DFT results

Formula  Symmetry  Functional  Remark  Result  experiment
K3AsSe3  P213  r²SCAN+rVV10  -  energy above the ground-state hull 0.0 meV per atom; E_coh per atom 3.06 eV atom⁻¹; density 3.19 g/cm3  -
InAgBa2Te5  Cmc21  r²SCAN+rVV10  -  energy above the ground-state hull 81 meV per atom; E_coh per atom 3.57 eV atom⁻¹; density 5.64 g/cm3; SOC-corrected formation energy -1.031 eV atom⁻¹  -
SrAg2TeSe  P3m1  r²SCAN+rVV10  -  energy above the ground-state hull 82 meV per atom; E_coh per atom 3.62 eV atom⁻¹; density 6.37 g/cm3; SOC-corrected formation energy -0.916 eV atom⁻¹  -
YMnTeO6  C2/c  r²SCAN+U  -  energy above the ground-state hull 0.0 meV per atom; density 5.44 g/cm3; SOC-corrected formation energy -2.272 eV atom⁻¹  -
phenakite-type Be2GeO4  -  r2SCAN meta-GGA  -  energy above the ground-state hull 0.0 meV per atom; E_coh per atom 5.76 eV atom⁻¹; density 3.89 g/cm3  density 3.868 g/cm³ (R-3)
K4ZnO3  P-1  r2SCAN meta-GGA  -  energy above the ground-state hull 0.0 meV per atom; E_coh per atom 3.06 eV atom⁻¹; density 2.93 g/cm3  -
C14H18N4O2S2Si  C2  r²SCAN+rVV10  -  energy above the ground-state hull 208 meV per atom; E_coh per atom 4.77 eV atom⁻¹; density 1.45 g/cm3  -
neodymium sulfoiodide  R-3m  r²SCAN+rVV10  4f levels left out  energy above the ground-state hull 0.0 meV per atom; density 4.97 g/cm3; SOC-corrected formation energy -2.071 eV atom⁻¹  density 5.01 g/cm³ (rhombohedral, X-ray density)
UPb2Na3Se6  C2/m  r²SCAN+rVV10  -  energy above the ground-state hull 0.0 meV per atom; E_coh per atom 3.84 eV atom⁻¹; density 6.19 g/cm3; SOC-corrected formation energy -1.159 eV atom⁻¹  -
In2MnBiS6  P-1  r2SCAN meta-GGA  -  energy above the ground-state hull 94 meV per atom; E_coh per atom 3.44 eV atom⁻¹; density 4.73 g/cm3; SOC-corrected formation energy -0.601 eV atom⁻¹  -
C14H24N6Rb2  P-1  r²SCAN+rVV10  -  energy above the ground-state hull 134 meV per atom; E_coh per atom 4.37 eV atom⁻¹; density 1.83 g/cm3  -
CrCsGe2Cl8  P-3  r²SCAN+U+rVV10  -  energy above the ground-state hull 35 meV per atom; density 3.20 g/cm3  -